Simulation summary

We ran r²SCAN+rVV10 with HSE06 band edges on a vanadium antisite on the copper site in sulvanite-type copper vanadium telluride and found that its zero-phonon line for electron capture in charge state +1 is 0.67 eV, its relaxation energy E_rel (electron capture, initial charge +1) is 0.03 eV, its luminescence peak if a centre of charge +1 captures an electron radiatively is 0.63 eV and its emission FWHM at room temperature for electron capture in charge state +1 is 0.09 eV.
We ran r²SCAN with HSE06 band edges on an oxygen vacancy in tetragonal BaLa2O7Sc2 (space group P4_2/mnm) (Wyckoff 8j, x = 0.3, y = 0.3, z = 0.29) (remark: further charges may be stable) and found that its zero-phonon line energy E_ZPL for capture of a hole by the defect with charge +1 is 3.21 eV, its Franck–Condon shift for hole capture at charge +1 is 0.82 eV, its mean energy of the phonons coupled to hole capture by a centre of charge +1 is 53 meV, its Huang–Rhys factor (lower bound) for hole capture in the +1 charge state is 15.5, its classical NMP hole-capture barrier (initial charge state +1) is 1.73 eV and its vertical emission energy for radiative hole capture by the +1 state is 2.39 eV.
We ran r²SCAN+rVV10 with HSE06 band edges on Cl on O's site in CH10AlFN2O6P2 (space group Cmcm) (site 8g at 0.17 0.61 0.25) and found that its zero-phonon line energy E_ZPL for capture of a hole by the defect with charge -1 is 4.22 eV, its Franck–Condon shift for hole capture at charge -1 is 1.57 eV, its vertical emission energy for radiative hole capture by the -1 state is 2.65 eV and its photoluminescence linewidth at room temperature for recombination of a valence-band hole with the defect in charge state -1 is 0.90 eV.
We ran r²SCAN with HSE06 band edges on Mg on Al's site in Al2Mo3O12 (space group Pbcn) and found that its zero-phonon line for electron capture in charge state 0 is 4.20 eV, its relaxation energy E_rel (electron capture, initial charge 0) is 0.79 eV, its mean energy of the phonons coupled to electron capture by a center of charge 0 is 81 meV, its lower limit of the Huang-Rhys parameter for electron capture at q = 0 is 9.8, its classical nonradiative multiphonon (NMP) barrier for electron capture in charge state 0 is 3.64 eV and its luminescence peak if a centre of charge 0 captures an electron radiatively is 3.40 eV.
When interstitial O in alpha-quartz-type GaAsO4 (space group P3121) is calculated with r²SCAN with HSE06 band edges, the zero-phonon line energy E_ZPL for capture of a hole by the defect with charge -1 is 3.42 eV, the Franck–Condon shift for hole capture at charge -1 is 2.33 eV, the vertical emission energy for radiative hole capture by the -1 state is 1.09 eV and the photoluminescence linewidth at room temperature for recombination of a valence-band hole with the defect in charge state -1 is 0.85 eV.
We ran r²SCAN with HSE06 band edges on a silicon substitutional on arsenic in monoclinic Zn2As2O7 (zinc pyroarsenate) (space group C2/c) (Wyckoff position 8f (0.24, 0.02, 0.54)) (remark: further charges may be stable) and found that its zero-phonon line for electron capture in charge state 0 is 2.83 eV, its relaxation energy E_rel (electron capture, initial charge 0) is 1.28 eV, its mean energy of the phonons coupled to electron capture by a center of charge 0 is 61 meV, its lower limit of the Huang-Rhys parameter for electron capture at q = 0 is 20.9, its classical nonradiative multiphonon (NMP) barrier for electron capture in charge state 0 is 0.47 eV and its luminescence peak if a centre of charge 0 captures an electron radiatively is 1.55 eV.
We ran r²SCAN with HSE06 band edges on a lanthanum vacancy in monoclinic La3NOS2 (space group C2/m) (on the 4i (0.2, 0, 0.67) site) and found that its zero-phonon line for electron capture in charge state -2 is 1.54 eV, its relaxation energy E_rel (electron capture, initial charge -2) is 0.82 eV, its mean energy of the phonons coupled to electron capture by a center of charge -2 is 38 meV, its lower limit of the Huang-Rhys parameter for electron capture at q = -2 is 21.6, its classical nonradiative multiphonon (NMP) barrier for electron capture in charge state -2 is 0.16 eV and its luminescence peak if a centre of charge -2 captures an electron radiatively is 0.72 eV.
When Sb on Te's site in ZnTe (space group F-43m) is calculated with HSE06, the zero-phonon line for electron capture in charge state 0 is 1.84 eV, the relaxation energy E_rel (electron capture, initial charge 0) is 0.20 eV, the mean energy of the phonons coupled to electron capture by a center of charge 0 is 22 meV, the lower limit of the Huang-Rhys parameter for electron capture at q = 0 is 9.0, the classical nonradiative multiphonon (NMP) barrier for electron capture in charge state 0 is 3.40 eV and the luminescence peak if a centre of charge 0 captures an electron radiatively is 1.64 eV.
We ran r²SCAN with HSE06 band edges on a native bismuth interstitial in tetragonal scheelite BVO and found that its zero-phonon line energy E_ZPL for capture of a hole by the defect with charge +2 is 2.56 eV, its Franck–Condon shift for hole capture at charge +2 is 0.81 eV, its mean energy of the phonons coupled to hole capture by a centre of charge +2 is 74 meV, its Huang–Rhys factor (lower bound) for hole capture in the +2 charge state is 10.9, its classical NMP hole-capture barrier (initial charge state +2) is 0.95 eV and its vertical emission energy for radiative hole capture by the +2 state is 1.76 eV.
When a chlorine substitutional on sulfur in monoclinic Pt2S6Sn (space group C2/m) (on the 4i (0.33, 0, 0.9) site) is calculated with r²SCAN+rVV10 with HSE06 band edges (remark: further charges may be stable), the zero-phonon line energy E_ZPL for capture of a hole by the defect with charge 0 is 1.30 eV, the Franck–Condon shift for hole capture at charge 0 is 0.54 eV, the mean energy of the phonons coupled to hole capture by a centre of charge 0 is 26 meV, the Huang–Rhys factor (lower bound) for hole capture in the 0 charge state is 20.4, the classical NMP hole-capture barrier (initial charge state 0) is 0.28 eV and the vertical emission energy for radiative hole capture by the 0 state is 0.77 eV.
We ran r²SCAN with HSE06 band edges on a dysprosium vacancy in orthorhombic Dy2OS2 (space group Pnma) (4c (0.16, 0.25, 0.76)) (remark: further charges may be stable) and found that its zero-phonon line energy E_ZPL for capture of a hole by the defect with charge 0 is 1.64 eV, its Franck–Condon shift for hole capture at charge 0 is 1.31 eV, its mean energy of the phonons coupled to hole capture by a centre of charge 0 is 20 meV, its Huang–Rhys factor (lower bound) for hole capture in the 0 charge state is 65.6 and its classical NMP hole-capture barrier (initial charge state 0) is 0.02 eV.
We ran r²SCAN with HSE06 band edges on an oxygen vacancy in monoclinic Ba2O3Zn (space group C2/c) (Wyckoff position 4e at (0, 0.0, 0.25)) (remark: further charges may be stable) and found that its zero-phonon line for electron capture in charge state +2 is 2.22 eV, its relaxation energy E_rel (electron capture, initial charge +2) is 1.01 eV, its mean energy of the phonons coupled to electron capture by a center of charge +2 is 40 meV, its lower limit of the Huang-Rhys parameter for electron capture at q = +2 is 25.2, its classical nonradiative multiphonon (NMP) barrier for electron capture in charge state +2 is 0.36 eV and its luminescence peak if a centre of charge +2 captures an electron radiatively is 1.21 eV.
We ran HSE06 on Sb on Se's site in GeAsSe (space group Pnna) and found that its zero-phonon line energy E_ZPL for capture of a hole by the defect with charge -1 is 1.44 eV, its Franck–Condon shift for hole capture at charge -1 is 0.15 eV, its mean energy of the phonons coupled to hole capture by a centre of charge -1 is 25 meV, its Huang–Rhys factor (lower bound) for hole capture in the -1 charge state is 6.0, its classical NMP hole-capture barrier (initial charge state -1) is 2.81 eV and its vertical emission energy for radiative hole capture by the -1 state is 1.29 eV.
We ran HSE06 on a nitrogen substitutional on oxygen in triclinic Bi2O21S6 (space group P-1) (on the 2i (0.26, 0.72, 0.44) site) and found that its zero-phonon line for electron capture in charge state 0 is 4.05 eV, its relaxation energy E_rel (electron capture, initial charge 0) is 1.67 eV, its mean energy of the phonons coupled to electron capture by a center of charge 0 is 92 meV, its classical nonradiative multiphonon (NMP) barrier for electron capture in charge state 0 is 0.85 eV, its luminescence peak if a centre of charge 0 captures an electron radiatively is 2.38 eV and its emission FWHM at room temperature for electron capture in charge state 0 is 0.95 eV.
When a native tantalum interstitial in orthorhombic O7TaY3 (space group C222_1) is calculated with r²SCAN with HSE06 band edges, the zero-phonon line energy E_ZPL for capture of a hole by the defect with charge +1 is 3.35 eV, the Franck–Condon shift for hole capture at charge +1 is 0.82 eV, the mean energy of the phonons coupled to hole capture by a centre of charge +1 is 62 meV, the Huang–Rhys factor (lower bound) for hole capture in the +1 charge state is 13.3, the classical NMP hole-capture barrier (initial charge state +1) is 1.94 eV and the vertical emission energy for radiative hole capture by the +1 state is 2.53 eV.
We ran r²SCAN+rVV10 with HSE06 band edges on a fluorine substitutional on oxygen in tetragonal AgCsO (space group I4/mmm) and found that its zero-phonon line energy E_ZPL for capture of a hole by the defect with charge 0 is 1.81 eV, its Franck–Condon shift for hole capture at charge 0 is 0.82 eV, its mean energy of the phonons coupled to hole capture by a centre of charge 0 is 29 meV, its Huang–Rhys factor (lower bound) for hole capture in the 0 charge state is 28.0, its classical NMP hole-capture barrier (initial charge state 0) is 0.30 eV and its vertical emission energy for radiative hole capture by the 0 state is 0.99 eV.
When a fluorine substitutional on oxygen in tetragonal Au2BaO4 (space group I4_1/a) is calculated with r²SCAN with HSE06 band edges (remark: further charges may be stable), the zero-phonon line energy E_ZPL for capture of a hole by the defect with charge 0 is 1.76 eV, the Franck–Condon shift for hole capture at charge 0 is 0.72 eV, the mean energy of the phonons coupled to hole capture by a centre of charge 0 is 37 meV, the Huang–Rhys factor (lower bound) for hole capture in the 0 charge state is 19.5, the classical NMP hole-capture barrier (initial charge state 0) is 0.37 eV and the vertical emission energy for radiative hole capture by the 0 state is 1.04 eV.
When interstitial O in perovskite YGaO3 (space group Pnma) is calculated with r²SCAN with HSE06 band edges, the zero-phonon line energy E_ZPL for capture of a hole by the defect with charge -2 is 3.28 eV, the Franck–Condon shift for hole capture at charge -2 is 1.61 eV, the vertical emission energy for radiative hole capture by the -2 state is 1.66 eV and the photoluminescence linewidth at room temperature for recombination of a valence-band hole with the defect in charge state -2 is 0.73 eV.
When a tungsten antisite on the sulfur site in 3R-tungsten disulfide (Wyckoff site 3a, x = 0, y = 0, z = 0.42) is calculated with r²SCAN+rVV10 with HSE06 band edges (remark: further charges may be stable), the zero-phonon line for electron capture in charge state +1 is 1.03 eV, the relaxation energy E_rel (electron capture, initial charge +1) is 0.13 eV, the mean energy of the phonons coupled to electron capture by a center of charge +1 is 19 meV, the lower limit of the Huang-Rhys parameter for electron capture at q = +1 is 6.5, the classical nonradiative multiphonon (NMP) barrier for electron capture in charge state +1 is 1.62 eV and the luminescence peak if a centre of charge +1 captures an electron radiatively is 0.90 eV.
When a hydrogen vacancy in tetragonal KBH4 (potassium borohydride) (space group P4_2/nmc) is calculated with r²SCAN with HSE06 band edges, the zero-phonon line for electron capture in charge state +1 is 4.15 eV, the relaxation energy E_rel (electron capture, initial charge +1) is 0.97 eV, the mean energy of the phonons coupled to electron capture by a center of charge +1 is 60 meV, the lower limit of the Huang-Rhys parameter for electron capture at q = +1 is 16.3, the classical nonradiative multiphonon (NMP) barrier for electron capture in charge state +1 is 2.60 eV and the luminescence peak if a centre of charge +1 captures an electron radiatively is 3.18 eV.
When a native sulfur interstitial in 6H-zinc sulphide (space group P6_3mc) is calculated with r²SCAN with HSE06 band edges, the zero-phonon line energy E_ZPL for capture of a hole by the defect with charge -2 is 2.69 eV and the mean energy of the phonons coupled to hole capture by a centre of charge -2 is 27 meV.
We ran r²SCAN with HSE06 band edges on a nitrogen substitutional on oxygen in monoclinic Ba2Hf3O8 (space group C2/m) (on the 4i (0.09, 0, 0.4) site) and found that its zero-phonon line for electron capture in charge state 0 is 3.66 eV, its relaxation energy E_rel (electron capture, initial charge 0) is 1.26 eV, its mean energy of the phonons coupled to electron capture by a center of charge 0 is 49 meV, its lower limit of the Huang-Rhys parameter for electron capture at q = 0 is 25.7 and its luminescence peak if a centre of charge 0 captures an electron radiatively is 2.40 eV.
When a rhenium substitutional on molybdenum in hexagonal MoSe16W7 (space group P-6m2) is calculated with r²SCAN+rVV10 with HSE06 band edges, the zero-phonon line energy E_ZPL for capture of a hole by the defect with charge 0 is 1.01 eV, the Franck–Condon shift for hole capture at charge 0 is 0.20 eV, the mean energy of the phonons coupled to hole capture by a centre of charge 0 is 16 meV, the Huang–Rhys factor (lower bound) for hole capture in the 0 charge state is 11.9, the classical NMP hole-capture barrier (initial charge state 0) is 0.83 eV and the vertical emission energy for radiative hole capture by the 0 state is 0.81 eV.
When a gallium antisite on the strontium site in paracelsian-type Ga2O8Si2Sr is calculated with r²SCAN with HSE06 band edges, the zero-phonon line for electron capture in charge state +1 is 3.25 eV, the relaxation energy E_rel (electron capture, initial charge +1) is 2.11 eV, the mean energy of the phonons coupled to electron capture by a center of charge +1 is 45 meV, the classical nonradiative multiphonon (NMP) barrier for electron capture in charge state +1 is 0.15 eV, the luminescence peak if a centre of charge +1 captures an electron radiatively is 1.14 eV and the emission FWHM at room temperature for electron capture in charge state +1 is 0.87 eV.